- monoclinic Ca2N2I in C2/c, no. 15: r2SCAN cell volume V (20 atoms) 403.4 Å³, volume per atom 20.17 Å³
- monoclinic Sc2HfSe4 in C2/m, no. 12: r2SCAN cell volume V (14 atoms) 312.9 Å³
- orthorhombic WRh in Pmma, no. 51: r2SCAN cell volume V 58.44 Å³, number of atoms in the cell 4
- rhombohedral AlSe in R-3m, no. 166: rVV10 (remark: doubtful: it relaxed to a cell whose proportions differ from the given one's by over 8%) cell volume V (hexagonal axes, 12 atoms) 309.6 Å³, volume per atom 25.80 Å³
- monoclinic ordered Zr0.75Ti0.25SnO3 in Pm, no. 6: HSE06 cell volume V (20 atoms) 282.2 Å³, volume per atom 14.11 Å³
- tetragonal TiMnFe4Si2 in P4/mmm, no. 123: PBE cell volume V (8 atoms) 89.60 Å³, volume per atom 11.20 Å³
- monoclinic Pd3AgCu2Sn2 in Pm, no. 6: WC cell volume V 125.2 Å³, number of formula units Z 1
- tetragonal Na3Li2I3Br2 in I4/mmm, no. 139: r²SCAN+rVV10 cell volume V 591.8 Å³, number of formula units Z 2, volume per atom 29.59 Å³
- tetragonal RuAl3 in P42/mnm, no. 136: PBEsol cell volume V (Z = 4) 275.7 Å³, volume per atom 17.23 Å³
- Ge2Sb2Te5 in Cm: r²SCAN+rVV10 cell volume V 555.5 Å³, number of atoms in the cell 18
- half-Heusler MnPdSb in F-43m, no. 216: SevenNet-l3i5 (machine-learned potential) cell volume V (12 atoms) 243.8 Å³, volume per atom 20.32 Å³
- trigonal In3SbTe2 in P3m1, no. 156: r²SCAN+rVV10 cell volume V 213.3 Å³, number of atoms in the cell 6
- monoclinic NbWMo3 in C2/m, no. 12: r2SCAN cell volume V (20 atoms) 322.0 Å³
- CaAg3 in Pm-3m: r2SCAN cell volume V 82.48 Å³, number of formula units Z 1, volume per atom 20.62 Å³
- KIrF6 in R-3m: r2SCAN cell volume V (hexagonal axes) 360.4 Å³, number of formula units Z 3, volume per atom 15.02 Å³
- hexagonal Ba2Cu2PSb in P-6m2, no. 187: PET-OMat-S (machine-learned potential) cell volume V 160.3 Å³, number of formula units Z 1, volume per atom 26.72 Å³
- KGaSiO4 in P63: PBEsol cell volume V (Z = 2) 207.8 Å³, volume per atom 14.85 Å³
- orthorhombic TaTiPt10 in Pmmm, no. 47: r2SCAN cell volume V 184.8 Å³, number of formula units Z 1, volume per atom 15.40 Å³
- tetragonal ZnSiBi2 in I-42d, no. 122: PET-OMAD-S (machine-learned potential) cell volume V 481.8 Å³, number of atoms in the cell 16
- trigonal Al2TeSe in P3m1, no. 156: rev-vdW-DF2 cell volume V 225.2 Å³, number of formula units Z 2
- monoclinic ordered AgGa0.5Al0.5S2 in C2, no. 5: PBE cell volume V 352.1 Å³, number of atoms in the cell 16, volume per atom 22.00 Å³
- trigonal ZrO2 in P3121, no. 152: PET-OMat-S (machine-learned potential) cell volume V 230.9 Å³, number of atoms in the cell 9
- 1T-VSe2: r²SCAN+D3 cell volume V 60.93 Å³, number of atoms in the cell 3
- Ti2Ge in I4/mcm: r2SCAN cell volume V (12 atoms) 193.7 Å³
- orthorhombic Ga2AlN2P in Imm2, no. 44: PBEsol cell volume V (Z = 2) 164.1 Å³
- hexagonal Zr4TlC3 in P63/mmc, no. 194: PBEsol cell volume V (Z = 2) 246.4 Å³, volume per atom 15.40 Å³
- rhombohedral CsRhTe2 in R-3m, no. 166: TM cell volume V (hexagonal axes, 12 atoms) 363.0 Å³
- Au5AgP in P4/mmm: LDA cell volume V (Z = 1) 118.5 Å³, volume per atom 16.92 Å³
- orthorhombic Cu5Hg in Cmmm, no. 65: HSE06 cell volume V (12 atoms) 162.1 Å³, volume per atom 13.51 Å³
- tetragonal LuCo2Si2 in P4/nmm, no. 129: r2SCAN cell volume V (10 atoms) 138.8 Å³
- GeC in P-6m2: r2SCAN cell volume V (2 atoms) 22.24 Å³
- K2SnCl4I2 in I4/mmm: MACE-MPA-0 (machine-learned potential) cell volume V 635.1 Å³, number of formula units Z 2